First-principles data

Task: estimate the r2SCAN result for monoclinic TiRa$_{2}$O$_{4}$ (P2$_{1}$/c, No. 14).
Answer: volume of the unit cell 531.2 Å³ and number of formula units Z 4

Task: estimate the HSE06 result for rhombohedral PbB$_{2}$SnO$_{6}$ (R$\bar{3}$, No. 148).
Answer: conventional cell volume (hexagonal axes, 30 atoms) 364.9 Å³ and volume per atom 12.16 Å³

Q: What does PBEsol give for AlGdO$_{3}$ perovskite (Pnma, No. 62)?
A: The conventional cell volume (Z = 4) is 206.2 Å³.

Task: estimate the PBE+U result for RbMnAs3O9 (P-6c2).
Answer: conventional cell volume (28 atoms) 478.5 Å³

Task: estimate the HSE06 result for cubic AmO$_{2}$ (Fm$\bar{3}$m, No. 225).
Answer: volume of the unit cell (Z = 4) 155.2 Å³

Task: estimate the r2SCAN result for orthorhombic ZnCa (Cmcm, No. 63).
Answer: cell volume 209.1 Å³, number of atoms in the cell 8 and volume per atom 26.14 Å³

Q: What does PBEsol+D3 give for PbCaS2 (R-3m)?
A: The volume of the unit cell (hexagonal axes) is 288.9 Å³ and the number of atoms in the cell is 12.

Q: What does EAM (force field) give for hcp Au (P6$_{3}$/mmc, No. 194)?
A: The conventional cell volume is 33.64 Å³ and the number of atoms in the cell is 2.

Q: What does r2SCAN give for Hf3VCN2 (I4mm)?
A: The unit cell volume (14 atoms) is 178.3 Å³.

Task: estimate the r2SCAN result for orthorhombic Ni$_{2}$Lu (Imma, No. 74).
Answer: conventional cell volume (Z = 4) 186.0 Å³ and volume per atom 15.50 Å³

Task: estimate the HISS+SOC result for hexagonal Ga$_{2}$Ni$_{4}$HfY (P$\bar{6}$m2, No. 187).
Answer: cell volume V (8 atoms) 120.2 Å³

Q: What does PET-MAD-S 1.6 (machine-learned potential) give for tetragonal AgYS$_{2}$ (P$\bar{4}$2$_{1}$m, No. 113)?
A: The conventional cell volume is 175.5 Å³ and the number of formula units Z is 2.

Q: What does r2SCAN give for orthorhombic Sc$_{5}$Sb$_{4}$Se (Immm, No. 71)?
A: The unit cell volume is 488.8 Å³ and the number of atoms in the cell is 20.

Task: estimate the HSE06 result for orthorhombic Tc$_{2}$LaKO$_{6}$ (Pmn2$_{1}$, No. 31).
Answer: conventional cell volume (Z = 2) 244.6 Å³

Q: What does PBEsol give for orthorhombic NbTiO$_{4}$ (Pmn2$_{1}$, No. 31)?
A: The unit cell volume is 132.1 Å³ and the number of atoms in the cell is 12.

Q: What does r2SCAN give for hexagonal AlPt$_{2}$Y (P6$_{3}$/mmc, No. 194)?
A: The cell volume is 149.0 Å³ and the number of formula units Z is 2.